At the r2SCAN+rVV10 level, Ta$_{2}$PtS$_{5}$ (Cmcm, orthorhombic) shows a density ρ of 7.23 g/cc.